r²SCAN predicts that Sr3As2P in P-62m has a unit cell volume of 360.8 Å³, a number of formula units Z of 2 and a volume per atom of 30.07 Å³. r²SCAN+rVV10 predicts that HgBeSe2 in I-42d has a unit cell volume of 353.6 Å³ and a number of atoms in the cell of 16. r²SCAN+rVV10 gives NaLiSr2H6 in Fm-3m a unit cell volume (40 atoms) of 483.6 Å³. r²SCAN gives Sr3As2O8 in R-3m a unit cell volume (hexagonal axes, Z = 3) of 542.6 Å³. r²SCAN+rVV10 predicts that NdCsTe2 in R-3m has a unit cell volume (hexagonal axes, Z = 3) of 493.3 Å³ and a volume per atom of 41.11 Å³. GFN1-xTB (tight binding) gives SnSi4 in C2/m a unit cell volume of 472.4 Å³ and a number of atoms in the cell of 20. GGA-PBEsol gives Pd2CoCa2Si in C2/m a unit cell volume (12 atoms) of 200.8 Å³. revPBE gives AlScCu2O4 in P-3m1 a unit cell volume (Z = 1) of 95.67 Å³ and a volume per atom of 11.96 Å³. MACE-MPA-0 (machine-learned potential) predicts that Co2Fe5 in R-3m has a unit cell volume (hexagonal axes, Z = 3) of 246.8 Å³ and a volume per atom of 11.75 Å³. HSE predicts that t-NbLaO4 has a unit cell volume (24 atoms) of 338.4 Å³. r²SCAN gives In5LaCa4 in P4/mmm a unit cell volume of 288.1 Å³ and a number of atoms in the cell of 10. PBE+D3(BJ) predicts that Sc3B5N8 in Imm2 has a unit cell volume of 304.3 Å³ and a number of atoms in the cell of 32. MACE-MPA-0 (machine-learned potential) gives HfTiV2O8 in P2 a unit cell volume of 147.9 Å³ and a number of formula units Z of 1. r²SCAN gives Ir2Cu3Zn4 in C2/m a unit cell volume of 233.5 Å³, a number of formula units Z of 2 and a volume per atom of 12.97 Å³. SevenNet-0 (machine-learned potential) gives GaScAu2O4 in P-3m1 a unit cell volume of 107.3 Å³ and a number of atoms in the cell of 8. r²SCAN predicts that Ba5Se4Te in I4/m has a unit cell volume of 763.0 Å³ and a number of formula units Z of 2. rev-vdW-DF2 predicts that NiFeSe2 in P-4m2 (remark: not the ground state) has a unit cell volume of 71.77 Å³ and a number of formula units Z of 1. PET-OMat-S (machine-learned potential) gives K3NaAg2SbBi in P1 a unit cell volume of 548.4 Å³ and a number of atoms in the cell of 16. r²SCAN gives Al4Mo3 in I4/mmm a unit cell volume (Z = 2) of 212.7 Å³. GGA-PBEsol gives Ni3Fe2 in C2/m a unit cell volume (Z = 2) of 107.3 Å³. MS1 gives Y2O3 in R-3c a unit cell volume (hexagonal axes) of 439.7 Å³ and a number of formula units Z of 6. SG4 predicts that HfIn4O8 in C2/m has a unit cell volume of 381.1 Å³ and a number of atoms in the cell of 26. HSE predicts that NaSnSbTe3 in P3m1 has a unit cell volume (Z = 1) of 191.7 Å³. GGA-PBE gives OsNbB in Pnma a unit cell volume (12 atoms) of 151.4 Å³ and a volume per atom of 12.62 Å³. GGA-PBEsol gives Sr2CaNBi in P4/mmm a unit cell volume of 130.8 Å³, a number of atoms in the cell of 5 and a volume per atom of 26.17 Å³. r²SCAN+rVV10 predicts that Cs5S2Cl in Pna21 has a unit cell volume of 1268 Å³ and a number of atoms in the cell of 32. r²SCAN+rVV10 gives PbK3S3 in C2/m a unit cell volume (Z = 4) of 876.1 Å³. rev-vdW-DF2 predicts that Ge2SbTe4 in R-3m has a unit cell volume (hexagonal axes, Z = 3) of 618.9 Å³ and a volume per atom of 29.47 Å³. GGA-PBEsol predicts that Sb4Bi3Cl3 in C2/m has a unit cell volume (Z = 2) of 613.1 Å³ and a volume per atom of 30.66 Å³. GGA-PBE predicts that Ti2SrBaO6 in R3m has a unit cell volume (hexagonal axes, 30 atoms) of 391.2 Å³. PET-OMat-S (machine-learned potential) gives TaK2SbO6 in P4/mmm a unit cell volume of 130.4 Å³ and a number of formula units Z of 1. GGA-PBEsol gives Li4Zn5 in I4/mmm a unit cell volume of 252.7 Å³, a number of formula units Z of 2 and a volume per atom of 14.04 Å³.